Pd2Tl (Pnma) by DFT (r2SCAN) => cell volume V (12 atoms) 208.3 Å³
LuUAs2 (R-3m) by DFT (r2SCAN) => cell volume V (hexagonal axes, Z = 3) 289.2 Å³, volume per atom 24.10 Å³
Cu2Au4O3 (P-3m1) by DFT (r2SCAN) => conventional cell volume (Z = 8) 966.2 Å³
MgZn3O4 (R3m) by DFT (PBEsol) => volume of the unit cell (hexagonal axes) 284.4 Å³, number of formula units Z 3, volume per atom 11.85 Å³
Hf2Sn2S5Se2Te (P1) by PET-MAD-S 1.6 (machine-learned potential) => conventional cell volume 302.9 Å³, number of atoms in the cell 12
C16H22Br6F2N2Si (P-1) by HSE06+D3 => unit cell volume 594.7 Å³, number of formula units Z 1
Mg4OTe3 (R3m) by MACE-MPA-0 (machine-learned potential) => cell volume V (hexagonal axes, 24 atoms) 693.4 Å³
Ga2SiSe (I-42d) by DFT (PBEsol) => conventional cell volume (16 atoms) 373.1 Å³
TmNdMn5Sn (Cmcm) by DFT (PBE) => unit-cell volume (Z = 4) 597.8 Å³, volume per atom 18.68 Å³
Pd7Au2 (C2/m) by EAM (force field) => unit cell volume (Z = 2) 273.9 Å³
TiTaSi (P4/nmm) by DFT (r2SCAN) => volume of the conventional unit cell 99.11 Å³, number of atoms in the cell 6, volume per atom 16.52 Å³
Hf5RhRu4 (P4/mmm) by DFT (PBEsol) => cell volume V (10 atoms) 165.3 Å³